DFT results

HfTi<sub>5</sub>Zn<sub>4</sub> (No. 123) was studied in r2SCAN, where its E_above_hull equals 47 meV per atom, its cohesive energy equals 3.74 eV/atom, its density of states at the Fermi level equals 0.57 per eV per atom, its band-structure Sommerfeld coefficient γ<sub>band</sub> equals 13.4 mJ/(mol K²), its crystallographic density D<sub>x</sub> equals 6.97 g/cm^3 and its formation energy with SOC equals -0.172 eV/atom.